First-principles data

## ZrSn3Se8 (zirconium tin selenide) (P-3m1, trigonal)
LDA results
cell volume (12 atoms): 296.7 Å³

## WHfS4 (tungsten hafnium sulfide) (P-6m2, hexagonal)
r2SCAN+D3(BJ) results
cell volume: 119.2 Å³
number of formula units Z: 1

## La4Ir3Zn (Pmm2)
r2SCAN results
cell volume: 197.9 Å³
number of atoms in the cell: 8

## La-Zr compound LaZr (Pm-3m, cubic)
vdW-DF3-opt2 results
cell volume (2 atoms): 55.08 Å³

## C3H20N4O10 (Fmm2, orthorhombic)
rVV10 results
cell volume (148 atoms): 1190 Å³

## Ru-Ni-Ag-Al compound RuNiAgAl2 (I4mm, tetragonal)
PET-OMat-S (machine-learned potential) results
cell volume: 139.3 Å³
number of atoms in the cell: 10

## GaZn2SbSO5 (P1)
PBEsol results
cell volume (Z = 1): 122.5 Å³

## VPt3 (P63/mmc)
PBE results
cell volume: 119.9 Å³
number of atoms in the cell: 8

## ScVNO (P4/mmm, tetragonal)
r2SCAN results
cell volume (4 atoms): 42.17 Å³

## Hf-Rh-Ga compound HfRhGa4 (Cmcm, orthorhombic)
r2SCAN results
cell volume (Z = 4): 395.3 Å³
volume per atom: 16.47 Å³

## zinc-blende InP
r2SCAN+rVV10 results
cell volume (Z = 4): 203.9 Å³

## TaMoN2 (tantalum molybdenum nitride) (P4/mmm, tetragonal)
MACE-MPA-0 (machine-learned potential) results
cell volume: 42.85 Å³
number of formula units Z: 1

## PtNiGe2 (Pmc21)
vdW-DF-cx results
cell volume: 120.0 Å³
number of formula units Z: 2

## Mn5Al2SiB2 (P4/mbm, tetragonal)
r2SCAN results
cell volume (Z = 2): 213.8 Å³

## CdSnAsSb (Cm, monoclinic)
PBEsol results
cell volume (Z = 2): 247.4 Å³

## LiAgH2F4 (P2/m, monoclinic)
PBEsol results
cell volume (Z = 1): 83.86 Å³

## zinc-blende SnGe
r2SCAN results
cell volume (8 atoms): 230.2 Å³
volume per atom: 28.78 Å³

## Ca-Mg-Pt-Sn compound Ca2MgPt4Sn3 (P-4m2, tetragonal)
r2SCAN results
cell volume: 218.1 Å³
number of formula units Z: 1
volume per atom: 21.81 Å³

## LuAl3S6 (R3)
r2SCAN results
cell volume (hexagonal axes): 564.6 Å³
number of formula units Z: 3

## Cu4SnPbTe6 (Cm)
HSEsol+SOC results
cell volume (Z = 2): 679.7 Å³

## AgI-IV
SevenNet-0+D3(BJ) (machine-learned potential) results
cell volume (4 atoms): 118.4 Å³
volume per atom: 29.60 Å³

## Ni-Al-Pb compound NiAlPb (F-43m, cubic)
WC results
cell volume: 222.2 Å³
number of atoms in the cell: 12
volume per atom: 18.52 Å³

## IrTe2 (iridium telluride) (Pa-3, cubic)
r2SCAN results
remark: doubtful
cell volume (Z = 4): 275.4 Å³

## CsTlO2 (cesium thallium oxide) (R-3m, rhombohedral)
r2SCAN results
cell volume (hexagonal axes, 12 atoms): 219.7 Å³

## Mg4Te3Se (I-42m, tetragonal)
r2SCAN+rVV10 results
cell volume (16 atoms): 502.2 Å³

## AlSiO3 (P-31m, trigonal)
LAK results
cell volume: 113.6 Å³
number of formula units Z: 2
volume per atom: 11.36 Å³

## AgZn3InS5 (P1)
r2SCAN results
cell volume: 428.9 Å³
number of atoms in the cell: 20
volume per atom: 21.44 Å³

## Sr4Te3Se (Pm-3m)
SevenNet-0 (machine-learned potential) results
cell volume: 290.9 Å³
number of atoms in the cell: 8

## WSiC2 (P-4m2)
PBE results
cell volume: 47.80 Å³
number of formula units Z: 1
volume per atom: 11.95 Å³

## scheelite-type YVO4
MACE-MPA-0 (machine-learned potential) results
cell volume: 297.2 Å³
number of atoms in the cell: 24
volume per atom: 12.38 Å³

## Cr4Rh3Pt (Pmma)
r2SCAN results
cell volume (Z = 2): 220.6 Å³

## Ta3C2O2 (P-3m1)
r2SCAN+rVV10 results
cell volume: 80.15 Å³
number of atoms in the cell: 7